Computed values

Compound, Space group, Case, Theory, Remark, Result
BePbCsCl5, C2/c, -, r2SCAN+rVV10, -, principal component of the electric field gradient at the beryllium site -0.028 ×10²¹ V/m²; asymmetry parameter η of the Be EFG tensor 0.50; magnitude of CQ(Be) 0.036 MHz; max. NQR freq. (Be) 0.019 MHz
Pt7Pd2Sr3, R-3m, -, r²SCAN, -, C11 228 GPa; C12 104 GPa; C13 94.7 GPa; C33 242 GPa; C44 53.7 GPa; C14 9.0 GPa
Al4SiO8, C2/m, "Ti_Al, Wyckoff position 4i (0.24, 0, 0.64)", r2SCAN with HSE06 band edges, -, unpaired electron count at charge +1 0.00; unpaired electron count at charge 0 1; unpaired electron count at charge -1 2
Sn2Ga3Co5, Cmcm, -, r²SCAN, -, n(Sn 5s) per atom summed over filled states 1.4; centroid of the occupied Sn 5s PDOS (EF = 0) -8.14 eV; n(Sn 5p) per atom summed over filled states 2.8; centroid of the occupied Sn 5p PDOS (EF = 0) -3.97 eV
Pb3ZrHf2, Cmmm, -, PET-OMat-S (machine-learned potential), -, K0 82 GPa
B2 CoHf, -, -, r²SCAN, -, unscreened Drude plasma frequency ħω_p 4.71 eV; lowest plasmon energy ħω_pl 16.15 eV; fraction of incident sunlight absorbed by an opaque specimen 51 %; light transmittance τv of a 10 nm layer 29 %; mean imaginary part of the interband dielectric function from 800 to 2500 nm 18
RbCmSiS4, Pnma, -, r2SCAN+rVV10, -, Si–S nearest-neighbor distance 2.10 Å; shortest Cm–S bond length 2.81 Å; Rb–S nearest-neighbor distance 3.27 Å
WTaS3Se, P3m1, -, r2SCAN+rVV10, -, density of states within about 0.2 eV of the Fermi energy 0.405 states/eV per atom
GaFeMn, Pnma, -, GGA-PBEsol, -, ρa(300 K) 41 μΩ·cm; electrical resistivity along the b axis at 300 K 20 μΩ·cm; ρc(300 K) 20 μΩ·cm
InBiSr2S5, Cmc2_1, -, r2SCAN+rVV10 shifted to the HSE06 gap, -, n(0) 2.58; ε_inf 6.64; index of refraction at 589 nm 2.78; zero-frequency electronic birefringence Δn(0) 0.089; refractive-index anisotropy at 589 nm 0.125; photon energy at which the direct absorption coefficient reaches 1 μm⁻¹ 2.91 eV
monoclinic Ag2CO3, -, -, HSE06 + spin-orbit coupling, -, undoped thermopower S at 900 K with relaxation time inversely proportional to the DOS -891 uV/K
CrB-type NiB(010) on top of cubic In2O3(110), -, -, r2SCAN+rVV10, this method failed a lab check: work of separation, work of separation W_sep 1.35 J/m^2
La3Zn4Ga2, C2/m, -, r²SCAN, -, n(La 5d) per atom summed over filled states 2.4; centroid of the occupied La 5d PDOS (EF = 0) -1.86 eV; n(La 4f) per atom summed over filled states 0.1; centroid of the occupied La 4f PDOS (EF = 0) -1.23 eV; n(Zn 3d) per atom summed over filled states 9.9; centroid of the occupied Zn 3d PDOS (EF = 0) -7.27 eV
Cd2Cu2Sr3As4, P-3m1, -, r²SCAN, -, principal component of the electric field gradient at the copper site 9.05 ×10²¹ V/m²; asymmetry parameter η of the Cu EFG tensor 0.00; magnitude of CQ(Cu) 48.1 MHz; max. NQR freq. (Cu) 24.1 MHz; principal component of the electric field gradient at the cadmium site 4.36 ×10²¹ V/m²; asymmetry parameter η of the Cd EFG tensor 0.00
CuAgO2, C2/m, -, r²SCAN, -, formation energy from the elements -0.48 eV atom⁻¹
MoCu3, Pmmn, on the lattice of MoNi3, optPBE-vdW, -, density of states within about 0.2 eV of the Fermi energy 0.885 states/eV per atom
Fe4MnSr5O10, Fmmm, -, r2SCAN+U, -, hull distance 42 meV per atom; density 5.25 g/cc
HfEuGe2O7, C2, -, r²SCAN, -, PDOS(EF) of europium 5d orbitals per eV per atom of Eu 0.005; PDOS(EF) of europium 4f orbitals per eV per atom of Eu 1.45; PDOS(EF) of hafnium 5d orbitals per eV per atom of Hf 0.007; PDOS(EF) of germanium 4s orbitals per eV per atom of Ge 0.002; PDOS(EF) of germanium 4p orbitals per eV per atom of Ge 0.001; PDOS(EF) of oxygen 2p orbitals per eV per atom of O 0.002
K2HAsO4·6H2O, Cc, -, r²SCAN, -, conduction-band effective mass 0.57 m_e
TlVTeO6, P312, -, r²SCAN, -, C11 171 GPa; C12 104 GPa; C13 24.2 GPa; C33 44.1 GPa; C44 14.8 GPa; C15 -7.7 GPa
RbEuO2, R-3m, -, r²SCAN, -, mean atoms-in-molecules (AIM) basin volume for Rb 23.9 Å^3; mean atoms-in-molecules (AIM) basin volume for Eu 15.8 Å^3; mean atoms-in-molecules (AIM) basin volume for O 16.1 Å^3
BaMo0.5Sn0.5(PO4)2, P-1, disordered solid solution, r2SCAN+U, -, ΔH_mix 0.4 meV per atom; interaction parameter Ω 0.017 eV per shared site; density 4.23 g/cc; V/V_Vegard − 1 0.0 %
Cs2HgPbS4, C2, -, PET-OMat-S (machine-learned potential), -, Hill shear modulus 6.11 GPa; polycrystalline Young's modulus (Hill) 16.44 GPa; Poisson's ratio from the Hill-averaged bulk and shear moduli 0.347; isotropic aggregate VP 2.342 km s⁻¹; transverse sound velocity vt of the polycrystalline aggregate 1.135 km s⁻¹; elastic-constant Debye temperature TD 116.0 K
CdGa5Al5O16, Cm, "Zn substituting for Ga (site 3 of 4), 1 in 5", r2SCAN+D3(BJ), -, theoretical widest gap in the density of states around EF 3.189 eV; theoretical energy gap between occupied and unoccupied states 0.000 eV